Within PBEsol, tetragonal LaRhAl5 (P4/mmm) is found to have an elastic constant C33 of 194.2 GPa, an elastic constant C44 of 63.28 GPa, a Poisson's ratio (Hill average) of 0.220, a longitudinal speed of sound in a polycrystal of 6.154 km/s, a transverse speed of sound in a polycrystal of 3.689 km/s and an elastic Debye temperature of 455.5 K.
rhombohedral CdAl4P4Se (R3m) (300 K) was studied in r2SCAN, where its median speed (heat carriers along the best direction) equals 2.5 km/s and its median lifetime (heat carriers along the best direction) equals 14 ps.
A self-trapped electron in Cd4Te2SeS (I-42m) was studied in r2SCAN+rVV10 (remark: no self-trapped carrier was found), where its trapping energy equals 0.00 eV.
Within r2SCAN + spin-orbit coupling, trigonal Cs3Mg2GeBr9 (P-3m1) is found to have a valence spin splitting of 0.00 meV, a valence spin splitting coefficient α of 0.00 eV Å, a conduction spin splitting of 0.00 meV and a conduction spin splitting coefficient α of 0.00 eV Å.
Within r2SCAN, orthorhombic Hf6MnZn5 (Immm) is found to have a shear modulus of 61.5 GPa, a Young's modulus of 160 GPa, a Poisson ratio of 0.30, a density of 11.6 g/cm³, a hydrostatic bulk modulus of 133 GPa and a universal anisotropy index of 1.2.
Within r2SCAN+rVV10, monoclinic CdSn5Br12 (C2/m) is found to have a band centre from the valence band top (filled shells, Br 4p) of -2.36 eV.
Within HSE06, tetragonal Ra2Sr2SiGe (P-4m2) (in the Ba2Sr2SiGe lattice) is found to have a calculated smallest direct gap of 0.440 eV.
Within r2SCAN+rVV10, monoclinic SrPdPtBi2 (P2_1/m) is found to have an interband ε2 (0.5 eV) of 73, an interband ε2 (0.75 eV) of 43, an interband ε2 (1 eV) of 25, an interband ε2 (1.25 eV) of 20, an interband ε2 (1.5 eV) of 18 and an interband ε2 (2 eV) of 10.
Within r2SCAN, tetragonal KCa2Ta3O10 (P4/mmm) is found to have a formation energy of -3.13 eV per atom.
Within r2SCAN+U, monoclinic IrVO5 (C2/c) is found to have a formation energy of -1.54 eV per atom.
A Ba interstitial (Ba_i) in tetragonal BaMo4O8(PO4)2 (I-42m) (at the defect's most favorable μ limit) was studied in r2SCAN with HSE06 band edges (remark: further charges may be stable), where its formation energy with Fermi level in mid gap equals 3.28 eV.
Within r2SCAN, rhombohedral LiCa2Pd3 (R-3m) is found to have a reflectance (450 nm) of 49 %, a reflectance (550 nm) of 50 %, a reflectance (633 nm) of 49 % and a reflectance (650 nm) of 49 %.